La2MnRh3As4 (space group P-4m2, #115) / r²SCAN / mean Bader charge on lanthanum atoms 1.59 e / mean Bader charge on manganese atoms 0.74 e / mean Bader charge on rhodium atoms -0.58 e / mean Bader charge on arsenic atoms -0.54 e
G-phase Nb6Co16Ge7 / r²SCAN / mean Bader charge on niobium atoms 1.09 e / mean Bader charge on cobalt atoms -0.30 e / mean Bader charge on germanium atoms -0.25 e